DFT results

Calculations on Fe2Ni8As (C2/m) with r²SCAN yield a magnetic moment at the Fe site of 3.09 μ_B.